Computed values

* Sc3CoAg2 (space group Cmmm, #65): PBEsol cell volume (24 atoms) 425.3 Å³
* CaY3H4 (space group R-3m, #166): PBE unit cell volume (hexagonal axes) 438.7 Å³, number of atoms in the cell 24, volume per atom 18.28 Å³
* LaMg3 (space group Fm-3m): r²SCAN unit cell volume (Z = 4) 420.2 Å³
* LuHfAu4 (space group P4/mmm, #123): r²SCAN cell volume V (Z = 1) 113.9 Å³
* InGa2AlSb4 (space group Amm2, #38): HSE06 unit-cell volume 488.1 Å³, number of formula units Z 2
* Ba2FeAlO6 (space group P63mc, #186): r2SCAN+U volume of the conventional unit cell (20 atoms) 251.6 Å³, volume per atom 12.58 Å³
* TiW4 (space group P-1, #2): HSE12s+SOC unit cell volume 79.01 Å³, number of formula units Z 1, volume per atom 15.80 Å³
* C18H13ClN2O (space group P-1, #2): r2SCAN+rVV10 unit-cell volume 688.8 Å³, number of atoms in the cell 70
* Rb2RuF6 (space group P-3m1, #164): PBE unit cell volume (9 atoms) 159.3 Å³, volume per atom 17.70 Å³
* ordered GaP0.875Sb0.125 (space group I-42m, #121): HSE06 cell volume V 680.8 Å³, number of atoms in the cell 32
* Ga3PAs2 (space group Cc): PBEsol volume of the unit cell 522.1 Å³, number of atoms in the cell 24
* NbGa (space group Cmcm, #63): r2SCAN+rVV10 unit-cell volume 130.7 Å³, number of formula units Z 4
* Ti5V3Cr16 (space group P-43m): MACE-MPA-0 (machine-learned potential) unit cell volume (24 atoms) 317.0 Å³
* MgAuP (space group P63/mmc): PET-OMat-S (machine-learned potential) conventional cell volume 112.0 Å³, number of atoms in the cell 6
* Ir3Ni (space group I4/mmm, #139): MACE-MPA-0 (machine-learned potential) cell volume 109.6 Å³, number of atoms in the cell 8
* Zr2FeSi3 (space group P63/mmc): vdW-DF3-opt1 unit-cell volume (Z = 2) 173.7 Å³